Simulation summary

compound	symmetry	theory	result
BeAlVO4	Pnma	r2SCAN+U	total spin moment per formula unit 0.00 μB
K3Ag4F12	Im-3, #204	r²SCAN	total spin moment 0.00 μB per formula unit
BaAl2O4	P2_12_12_1, #19	r²SCAN	total spin moment per formula unit 0.00 μB
Co5Ga4Ge	P4/mmm	GGA-PBEsol	net magnetic moment 1.59 μB/formula unit